Calculated properties

Crystal & Symmetry & Functional & Enthalpy of formation [eV per atom] & lab value \\
\hline
ScF$_{3}$ & Pm-3m, No. 221 & r2SCAN meta-GGA & -4.3 & formation enthalpy = -389.4 kcal/mol, or -4.222 eV/atom (298 K) \\